InNbO4 (Pnc2); r2SCAN; one-dimensional rms displacement of In atoms at 0 K 0.033 Å; one-dimensional rms displacement of Nb atoms at 0 K 0.032 Å; one-dimensional rms displacement of O atoms at 0 K 0.055 Å
monoclinic MgBiSbF₈ (Cm, monoclinic); LDA; computed minimum direct band gap 4.554 eV
monoclinic BiScSe₃ (P2₁/m, monoclinic); phonons at Γ and the response to a field (r²SCAN+rVV10); total (electronic + ionic) dielectric constant passed to AMSET 30.9; effective PO phonon energy ħω_PO 22 meV
Y5Mg4Hf (P4/mmm); r2SCAN; density of states at the Fermi level with spin-orbit coupling 0.84 per eV per atom; cohesion energy calculated with SO coupling 3.36 eV/atom
tetragonal NaAlSnO₄ (I-4, tetragonal); r2SCAN; volumetric mass density 3.557 g/cm3; average nearest-neighbor distance 1.868 Å; lattice parameter a 5.252 Å; lattice parameter c 7.876 Å; average distance from the Sn site to its 4 nearest neighbors 1.949 Å
monoclinic Fr₂Am₃O₆ (C2/m, monoclinic); r2SCAN; formation enthalpy -2.65 eV/atom
monoclinic RbAu(SeO₄)₂ (C2/m, monoclinic), evaluated at temperature T = 300 K; r2SCAN; frequency below which phonons contribute 50% of κL 60 1/cm; frequency below which phonons contribute 90% of κL 473 1/cm
Mn2ZrS4 (P4122), at 300 K; r2SCAN; κL,a 2.9 W/mK; phonon thermal conductivity along b 2.9 W/mK; c-axis lattice thermal conductivity 3.1 W/mK